Calculated properties

[DFT (r2SCAN)] Mn2FeGa3 [Cmce]: mean formation energy of a set of vacancies = 1.16 eV
[DFT (r2SCAN)] Co2GaSc [Fm-3m]: mean formation energy of a set of vacancies = 0.61 eV
[DFT (r2SCAN)] purple plague (AuAl2) [Fm-3m]: mean formation energy of a set of vacancies = 1.75 eV
[DFT (r2SCAN)] FeGe2Sc2 [C2/m]: mean formation energy of a set of vacancies = 1.66 eV
[DFT (r2SCAN)] cubic Laves phase MgZn2: mean formation energy of a set of vacancies = 0.58 eV
[DFT (r2SCAN)] FeCoNi2 [P4/mmm]: mean formation energy of a set of vacancies = 1.95 eV
[DFT (r2SCAN)] Mg2Co3Si [R-3m]: mean formation energy of a set of vacancies = 1.82 eV